When rhombohedral Ba$_7$Bi(BO$_3$)$_6$ [R$\bar{3}$, No. 148] is calculated with DFT-r2SCAN, the lattice vibrational entropy at 50 K is 93 J/(mol K), the lattice vibrational entropy at 100 K is 262 J/(mol K), the lattice vibrational entropy at 200 K is 544 J/(mol K), the lattice vibrational entropy at 298 K is 752 J/(mol K), the lattice vibrational entropy at 600 K is 1197 J/(mol K) and the lattice vibrational entropy at 1000 K is 1571 J/(mol K).

We ran r2SCAN+rVV10 on tetragonal Al$_2$Se$_2$S [I4$_1$md, No. 109] and found that its lattice vibrational entropy at 50 K is 19.5 J/(mol K), its lattice vibrational entropy at 100 K is 52.0 J/(mol K), its lattice vibrational entropy at 200 K is 107.5 J/(mol K), its lattice vibrational entropy at 298 K is 149.0 J/(mol K), its lattice vibrational entropy at 600 K is 230.0 J/(mol K) and its lattice vibrational entropy at 1000 K is 292.5 J/(mol K).

When monoclinic Sr$_5$CaSe$_6$ [C2/m, No. 12] is calculated with r2SCAN+rVV10, the lattice vibrational entropy at 50 K is 55 J/(mol K), the lattice vibrational entropy at 100 K is 179 J/(mol K), the lattice vibrational entropy at 200 K is 358 J/(mol K), the lattice vibrational entropy at 298 K is 472 J/(mol K), the lattice vibrational entropy at 600 K is 677 J/(mol K) and the lattice vibrational entropy at 1000 K is 829 J/(mol K).

When Sr2FeAlO6 [P4/mmm] is calculated with r2SCAN+U, the lattice vibrational entropy at 50 K is 8 J/(mol K), the lattice vibrational entropy at 100 K is 42 J/(mol K), the lattice vibrational entropy at 200 K is 126 J/(mol K), the lattice vibrational entropy at 298 K is 199 J/(mol K), the lattice vibrational entropy at 600 K is 354 J/(mol K) and the lattice vibrational entropy at 1000 K is 477 J/(mol K).

When BaPb2BrF5 [P4/nmm] is calculated with DFT-r2SCAN, the lattice vibrational entropy at 50 K is 53.1 J/(mol K), the lattice vibrational entropy at 100 K is 131.4 J/(mol K), the lattice vibrational entropy at 200 K is 250.2 J/(mol K), the lattice vibrational entropy at 298 K is 331.2 J/(mol K), the lattice vibrational entropy at 600 K is 482.4 J/(mol K) and the lattice vibrational entropy at 1000 K is 595.8 J/(mol K).

We ran DFT-r2SCAN on δ1-LiZnPO$_4$ and found that its lattice vibrational entropy at 50 K is 7.7 J/(mol K), its lattice vibrational entropy at 100 K is 28.7 J/(mol K), its lattice vibrational entropy at 200 K is 74.9 J/(mol K), its lattice vibrational entropy at 298 K is 115.5 J/(mol K), its lattice vibrational entropy at 600 K is 210.7 J/(mol K) and its lattice vibrational entropy at 1000 K is 291.9 J/(mol K).

When Sr2ZnPN [P21/m] is calculated with DFT-r2SCAN, the lattice vibrational entropy at 50 K is 14.5 J/(mol K), the lattice vibrational entropy at 100 K is 50.0 J/(mol K), the lattice vibrational entropy at 200 K is 111.0 J/(mol K), the lattice vibrational entropy at 298 K is 154.0 J/(mol K), the lattice vibrational entropy at 600 K is 236.0 J/(mol K) and the lattice vibrational entropy at 1000 K is 299.0 J/(mol K).

We ran r2SCAN+U on monoclinic KFe(SO$_4$)$_2$·H$_2$O [P2$_1$/m, No. 11] and found that its lattice vibrational entropy at 50 K is 26 J/(mol K), its lattice vibrational entropy at 100 K is 81 J/(mol K), its lattice vibrational entropy at 200 K is 183 J/(mol K), its lattice vibrational entropy at 298 K is 266 J/(mol K), its lattice vibrational entropy at 600 K is 456 J/(mol K) and its lattice vibrational entropy at 1000 K is 621 J/(mol K).

We ran DFT-r2SCAN on monoclinic KCO$_2$N$_3$ [P2$_1$/c, No. 14] and found that its lattice vibrational entropy at 50 K is 21.7 J/(mol K), its lattice vibrational entropy at 100 K is 60.2 J/(mol K), its lattice vibrational entropy at 200 K is 116.9 J/(mol K), its lattice vibrational entropy at 298 K is 157.5 J/(mol K), its lattice vibrational entropy at 600 K is 246.4 J/(mol K) and its lattice vibrational entropy at 1000 K is 324.1 J/(mol K).

We ran r2SCAN+rVV10 on orthorhombic PbICl [Pnma, No. 62] and found that its lattice vibrational entropy at 50 K is 38.1 J/(mol K), its lattice vibrational entropy at 100 K is 75.9 J/(mol K), its lattice vibrational entropy at 200 K is 123.0 J/(mol K), its lattice vibrational entropy at 298 K is 152.1 J/(mol K), its lattice vibrational entropy at 600 K is 203.7 J/(mol K) and its lattice vibrational entropy at 1000 K is 241.8 J/(mol K).

When aluminate sodalite Ca$_4$Al$_6$O$_{12}$S is calculated with DFT-r2SCAN, the lattice vibrational entropy at 50 K is 30 J/(mol K), the lattice vibrational entropy at 100 K is 106 J/(mol K), the lattice vibrational entropy at 200 K is 269 J/(mol K), the lattice vibrational entropy at 298 K is 412 J/(mol K), the lattice vibrational entropy at 600 K is 738 J/(mol K) and the lattice vibrational entropy at 1000 K is 1010 J/(mol K).

When tetragonal Ag$_2$AlBS$_4$ [I$\bar{4}$, No. 82] is calculated with DFT-r2SCAN, the lattice vibrational entropy at 50 K is 36.0 J/(mol K), the lattice vibrational entropy at 100 K is 84.0 J/(mol K), the lattice vibrational entropy at 200 K is 165.6 J/(mol K), the lattice vibrational entropy at 298 K is 228.0 J/(mol K), the lattice vibrational entropy at 600 K is 354.4 J/(mol K) and the lattice vibrational entropy at 1000 K is 452.8 J/(mol K).